Simulation summary

RhPd15Cu4 [P4/mmm]
functional: DFT-r2SCAN
Pd–Cu nearest-neighbor distance: 2.71 angstrom
shortest Pd–Pd distance: 2.71 angstrom
Rh–Pd nearest-neighbor distance: 2.73 angstrom

K2CrNpTe4 [P2/m]
functional: r2SCAN+rVV10
Cr–Te nearest-neighbor distance: 2.88 angstrom
Np–Te nearest-neighbor distance: 3.10 angstrom
K–Te nearest-neighbor distance: 3.39 angstrom

YCoAl4 [Cmcm]
functional: DFT-r2SCAN
Co–Al nearest-neighbor distance: 2.28 angstrom
shortest Al–Al distance: 2.56 angstrom
Y–Al nearest-neighbor distance: 3.04 angstrom

antifluorite potassium hexabromoiridate(IV)
functional: r2SCAN+rVV10
Ir–Br nearest-neighbor distance: 2.47 angstrom
K–Br nearest-neighbor distance: 3.60 angstrom